1. lithium calcium germanate (Li2CaGeO4) (No. 121): r²SCAN, harmonic upper bound over lower bound of the lowest forbidden phonon frequency range (DFT-r2SCAN, 1 if there is none) 1.21, phonon zero-point energy computed with the r2SCAN functional 73.3 meV per atom, phonon entropy at 298 K calculated with r2SCAN 133.6 J/(mol K)
2. Cu6Cr3RhMo4O24 (No. 148): harmonic phonons (r²SCAN, with PBEsol+U's Born charges) upper bound over lower bound of the lowest forbidden phonon frequency range (DFT-r2SCAN, 1 if there is none) 1.04, phonon zero-point energy computed with the r2SCAN functional 70.6 meV per atom, phonon entropy at 298 K calculated with r2SCAN 631 J/(mol K), r2SCAN harmonic phonon heat capacity at 298 K 707 J/(mol K)
3. L12 Ni3Ge (No. 221), element: Ni: r²SCAN, harmonic upper bound over lower bound of the lowest forbidden phonon frequency range (DFT-r2SCAN, 1 if there is none) 1, phonon zero-point energy computed with the r2SCAN functional 36.1 meV per atom, phonon entropy at 298 K calculated with r2SCAN 115.6 J/(mol K), mean vibration frequency of nickel atoms with the r²SCAN meta-GGA 201 cm-1, Ni-sublattice mean force constant at the r2SCAN level 153 N/m, RMS displacement of Ni along one axis at 0 K (r2SCAN) 0.0403 Å
4. Ir3Sn7 (Im-3m): r²SCAN, harmonic upper bound over lower bound of the lowest forbidden phonon frequency range (DFT-r2SCAN, 1 if there is none) 1, phonon zero-point energy computed with the r2SCAN functional 24.1 meV per atom, phonon entropy at 298 K calculated with r2SCAN 387 J/(mol K)
5. Zn2Pt2SnO8 (No. 58): r²SCAN, harmonic upper bound over lower bound of the lowest forbidden phonon frequency range (DFT-r2SCAN, 1 if there is none) 1.17, phonon zero-point energy computed with the r2SCAN functional 70.3 meV per atom, phonon entropy at 298 K calculated with r2SCAN 244 J/(mol K)
6. Cu6Al5 (No. 65): r²SCAN, harmonic upper bound over lower bound of the lowest forbidden phonon frequency range (DFT-r2SCAN, 1 if there is none) 1.2, phonon zero-point energy computed with the r2SCAN functional 37.2 meV per atom, phonon entropy at 298 K calculated with r2SCAN 338 J/(mol K)
7. LaVO4 (I41/a): r²SCAN, harmonic upper bound over lower bound of the lowest forbidden phonon frequency range (DFT-r2SCAN, 1 if there is none) 1.04, phonon zero-point energy computed with the r2SCAN functional 67.9 meV per atom, phonon entropy at 298 K calculated with r2SCAN 125.4 J/(mol K)
8. ordered Nb3Sn0.25Ge0.75 (No. 202): r²SCAN, harmonic upper bound over lower bound of the lowest forbidden phonon frequency range (DFT-r2SCAN, 1 if there is none) 1, phonon zero-point energy computed with the r2SCAN functional 27.5 meV per atom, phonon entropy at 298 K calculated with r2SCAN 140.8 J/(mol K)
9. BeAl2TiO6 (No. 62): r²SCAN, harmonic upper bound over lower bound of the lowest forbidden phonon frequency range (DFT-r2SCAN, 1 if there is none) 1, phonon zero-point energy computed with the r2SCAN functional 92.6 meV per atom, phonon entropy at 298 K calculated with r2SCAN 109 J/(mol K)
10. Ca5NbN5 (No. 57): r²SCAN, harmonic upper bound over lower bound of the lowest forbidden phonon frequency range (DFT-r2SCAN, 1 if there is none) 1.22, phonon zero-point energy computed with the r2SCAN functional 58.5 meV per atom, phonon entropy at 298 K calculated with r2SCAN 231 J/(mol K)
11. BiGaO3 (No. 161): r²SCAN, harmonic upper bound over lower bound of the lowest forbidden phonon frequency range (DFT-r2SCAN, 1 if there is none) 1.16, phonon zero-point energy computed with the r2SCAN functional 57.0 meV per atom, phonon entropy at 298 K calculated with r2SCAN 116.5 J/(mol K)
12. BaSnSb2 (No. 62), element: Sn: r²SCAN+rVV10, harmonic upper bound over lower bound of the lowest forbidden phonon frequency range (DFT-r2SCAN, 1 if there is none) 1, phonon zero-point energy computed with the r2SCAN functional 16.6 meV per atom, phonon entropy at 298 K calculated with r2SCAN 198.0 J/(mol K), mean vibration frequency of tin atoms with the r²SCAN meta-GGA 101 cm-1, Sn-sublattice mean force constant at the r2SCAN level 84 N/m, RMS displacement of Sn along one axis at 0 K (r2SCAN) 0.0432 Å
13. RbCaAu2As2 (No. 164): r²SCAN, harmonic upper bound over lower bound of the lowest forbidden phonon frequency range (DFT-r2SCAN, 1 if there is none) 1.2, phonon zero-point energy computed with the r2SCAN functional 19.8 meV per atom, phonon entropy at 298 K calculated with r2SCAN 275.4 J/(mol K)
14. MgBeS2 (No. 122): r²SCAN, harmonic upper bound over lower bound of the lowest forbidden phonon frequency range (DFT-r2SCAN, 1 if there is none) 1.17, phonon zero-point energy computed with the r2SCAN functional 58.8 meV per atom, phonon entropy at 298 K calculated with r2SCAN 80.8 J/(mol K)
15. Sc6Ti2N7 (No. 225), element: Ti: r²SCAN, harmonic upper bound over lower bound of the lowest forbidden phonon frequency range (DFT-r2SCAN, 1 if there is none) 1, phonon zero-point energy computed with the r2SCAN functional 68.3 meV per atom, phonon entropy at 298 K calculated with r2SCAN 240 J/(mol K), mean vibration frequency of titanium atoms with the r²SCAN meta-GGA 211 cm-1, Ti-sublattice mean force constant at the r2SCAN level 141 N/m, RMS displacement of Ti along one axis at 0 K (r2SCAN) 0.0428 Å
16. YNiSi3 (No. 65): r²SCAN, harmonic upper bound over lower bound of the lowest forbidden phonon frequency range (DFT-r2SCAN, 1 if there is none) 1.03, phonon zero-point energy computed with the r2SCAN functional 46.7 meV per atom, phonon entropy at 298 K calculated with r2SCAN 122.0 J/(mol K)
17. MoZn (Fd-3m): r²SCAN, harmonic upper bound over lower bound of the lowest forbidden phonon frequency range (DFT-r2SCAN, 1 if there is none) 1.07, phonon zero-point energy computed with the r2SCAN functional 31.7 meV per atom, phonon entropy at 298 K calculated with r2SCAN 66.4 J/(mol K)
18. ordered TaGe0.25Si1.75 (No. 153): r²SCAN, harmonic upper bound over lower bound of the lowest forbidden phonon frequency range (DFT-r2SCAN, 1 if there is none) 1.07, phonon zero-point energy computed with the r2SCAN functional 45.9 meV per atom, phonon entropy at 298 K calculated with r2SCAN 73.2 J/(mol K)
19. Th2Ge (No. 140): r²SCAN+rVV10, harmonic upper bound over lower bound of the lowest forbidden phonon frequency range (DFT-r2SCAN, 1 if there is none) 1.07, phonon zero-point energy computed with the r2SCAN functional 20.0 meV per atom, phonon entropy at 298 K calculated with r2SCAN 130.8 J/(mol K)
20. In8Ge6BPO28 (Cm): r²SCAN, harmonic upper bound over lower bound of the lowest forbidden phonon frequency range (DFT-r2SCAN, 1 if there is none) 1.03, phonon zero-point energy computed with the r2SCAN functional 75.6 meV per atom, phonon entropy at 298 K calculated with r2SCAN 858 J/(mol K)
21. BaPd2In3 (No. 63), element: In: r²SCAN, harmonic upper bound over lower bound of the lowest forbidden phonon frequency range (DFT-r2SCAN, 1 if there is none) 1, phonon zero-point energy computed with the r2SCAN functional 19.4 meV per atom, phonon entropy at 298 K calculated with r2SCAN 268.8 J/(mol K), mean vibration frequency of indium atoms with the r²SCAN meta-GGA 109 cm-1, In-sublattice mean force constant at the r2SCAN level 96 N/m, RMS displacement of In along one axis at 0 K (r2SCAN) 0.0413 Å
22. AgCd2GaSe4 (Cm), element: Ag: r²SCAN+rVV10, harmonic upper bound over lower bound of the lowest forbidden phonon frequency range (DFT-r2SCAN, 1 if there is none) 1.09, phonon zero-point energy computed with the r2SCAN functional 23.9 meV per atom, phonon entropy at 298 K calculated with r2SCAN 345.6 J/(mol K), mean vibration frequency of silver atoms with the r²SCAN meta-GGA 75 cm-1, Ag-sublattice mean force constant at the r2SCAN level 54 N/m
23. Zn4H2SCl4 (No. 36): r²SCAN, harmonic upper bound over lower bound of the lowest forbidden phonon frequency range (DFT-r2SCAN, 1 if there is none) 1.28, phonon zero-point energy computed with the r2SCAN functional 61.7 meV per atom, phonon entropy at 298 K calculated with r2SCAN 334 J/(mol K)
24. Zr3NbC4 (No. 166): r²SCAN, harmonic upper bound over lower bound of the lowest forbidden phonon frequency range (DFT-r2SCAN, 1 if there is none) 1.36, phonon zero-point energy computed with the r2SCAN functional 69.7 meV per atom, phonon entropy at 298 K calculated with r2SCAN 136.0 J/(mol K)
25. titanium(IV) carbonate (Ti(CO3)2) (No. 14): r²SCAN, harmonic upper bound over lower bound of the lowest forbidden phonon frequency range (DFT-r2SCAN, 1 if there is none) 1.25, phonon zero-point energy computed with the r2SCAN functional 111.6 meV per atom, phonon entropy at 298 K calculated with r2SCAN 141.3 J/(mol K)
26. Mg2InN (No. 194): r²SCAN, harmonic upper bound over lower bound of the lowest forbidden phonon frequency range (DFT-r2SCAN, 1 if there is none) 1.03, phonon zero-point energy computed with the r2SCAN functional 52.1 meV per atom, phonon entropy at 298 K calculated with r2SCAN 106.8 J/(mol K)
27. SrAl2Sb2O7 (R32): r²SCAN, harmonic upper bound over lower bound of the lowest forbidden phonon frequency range (DFT-r2SCAN, 1 if there is none) 1.15, phonon zero-point energy computed with the r2SCAN functional 70.6 meV per atom, phonon entropy at 298 K calculated with r2SCAN 257 J/(mol K)
28. KBa2SrPOTe (No. 44), element: Ba: r²SCAN+rVV10, harmonic upper bound over lower bound of the lowest forbidden phonon frequency range (DFT-r2SCAN, 1 if there is none) 1.13, phonon zero-point energy computed with the r2SCAN functional 24.6 meV per atom, phonon entropy at 298 K calculated with r2SCAN 295.4 J/(mol K), mean vibration frequency of barium atoms with the r²SCAN meta-GGA 83 cm-1, Ba-sublattice mean force constant at the r2SCAN level 77 N/m, RMS displacement of Ba along one axis at 0 K (r2SCAN) 0.0466 Å
29. cubic Laves phase yttrium dialuminide (YAl2): r²SCAN, harmonic upper bound over lower bound of the lowest forbidden phonon frequency range (DFT-r2SCAN, 1 if there is none) 1.07, phonon zero-point energy computed with the r2SCAN functional 38.9 meV per atom, phonon entropy at 298 K calculated with r2SCAN 82.2 J/(mol K)
30. Ba2SrTeO6 (No. 148): r²SCAN, harmonic upper bound over lower bound of the lowest forbidden phonon frequency range (DFT-r2SCAN, 1 if there is none) 1.04, phonon zero-point energy computed with the r2SCAN functional 55.0 meV per atom, phonon entropy at 298 K calculated with r2SCAN 262 J/(mol K)
31. KYGeS3 (No. 62): r²SCAN+rVV10, harmonic upper bound over lower bound of the lowest forbidden phonon frequency range (DFT-r2SCAN, 1 if there is none) 1, phonon zero-point energy computed with the r2SCAN functional 32.7 meV per atom, phonon entropy at 298 K calculated with r2SCAN 198.6 J/(mol K)
32. Sc2Pt5Al (Pbam): r²SCAN, harmonic upper bound over lower bound of the lowest forbidden phonon frequency range (DFT-r2SCAN, 1 if there is none) 1.25, phonon zero-point energy computed with the r2SCAN functional 29.2 meV per atom, phonon entropy at 298 K calculated with r2SCAN 287.2 J/(mol K)